DFT results

crystal & symmetry & system & method & result \\
\hline
La2Rh4Ge3P & P-4m2 & - & DFT-r2SCAN & shortest Rh–Ge distance 2.43 Å; shortest Rh–P distance 2.43 Å; shortest La–Ge distance 3.19 Å \\
AlCu7 (11-20) & R-3m, #166 & 6.4 Å thick film & DFT-r2SCAN & WF 4.36 eV \\
MgCa3 & P4/mmm, #123 & - & DFT-r2SCAN & Drude plasma frequency 4.57 eV; Fermi velocity v_F (rms) 5.53 ×10⁵ m/s; ρ_0 × λ 14.4 ×10⁻¹⁶ Ω m²; minimum plasma frequency 4.44 eV; ħω_p (max) 4.81 eV; product of resistivity and electron mean free path along the most favourable axis 12.9 ×10⁻¹⁶ Ω m² \\
VLi3S4 & I-42m, #121 & - & DFT-r2SCAN & high-frequency dielectric constant ε_∞ (r2SCAN) 4.63 \\